Calculated properties

crystal  symmetry  theory  result
HfTi5Sn2O  Cm  r2SCAN  formation energy -0.9 eV atom⁻¹
Fr2Se2  Immm, orthorhombic  r2SCAN+rVV10  cell volume per atom 49 Å3/atom
Sc5Ge2Te2  Cmce  PBEsol  cell volume per atom 21 Å3/atom
RbTlInCl6  P312  r2SCAN+rVV10  Vzz at the Rb nucleus -1.07 ×10²¹ V/m²; asymmetry parameter of the electric field gradient at Rb 0.01; magnitude of CQ(Rb) 3.45 MHz; Rb NQR frequency ν_NQR (highest line) 1.72 MHz; Vzz at the Tl nucleus 5.06 ×10²¹ V/m²; asymmetry parameter of the electric field gradient at Tl 0.00